r2SCAN+rVV10 with HSE06 band edges run on Au1 K5 P2 [P63/mmc, #194], V_P defect, in the growth that favours it most finished: formation energy in the +2 charge state with the Fermi level at the valence band maximum = 0.64 eV, formation energy in the +1 charge state with the Fermi level at the valence band maximum = 0.27 eV, formation energy in the 0 charge state with the Fermi level at the valence band maximum = 1.38 eV, formation energy in the -1 charge state with the Fermi level at the valence band maximum = 2.84 eV, formation energy in the -2 charge state with the Fermi level at the valence band maximum = 4.59 eV
r2SCAN with HSE06 band edges run on Li3SbO4 [P2/c], Cl on O's site, site 4g at 0.26 0.14 0.02, in the growth that favours it most finished: formation energy in the +1 charge state with the Fermi level at the valence band maximum = -1.21 eV, formation energy in the -1 charge state with the Fermi level at the valence band maximum = 7.31 eV
r2SCAN+rVV10 with HSE06 band edges run on alpha-GaGeTe, O_Te defect, in the growth that favours it most finished: formation energy in the 0 charge state with the Fermi level at the valence band maximum = 1.27 eV, formation energy in the -1 charge state with the Fermi level at the valence band maximum = 2.38 eV, formation energy in the -2 charge state with the Fermi level at the valence band maximum = 3.23 eV
r2SCAN with HSE06 band edges run on Cu2 O7 Sr4 [P21/c, #14], V_O defect, site 4e at 0.0 0.51 0.77, in equilibrium with the phases into which the crystal would decompose (remark: further charges may be stable) finished: formation energy in the +2 charge state with the Fermi level at the valence band maximum = 0.16 eV, formation energy in the +1 charge state with the Fermi level at the valence band maximum = -0.80 eV, formation energy in the 0 charge state with the Fermi level at the valence band maximum = 0.48 eV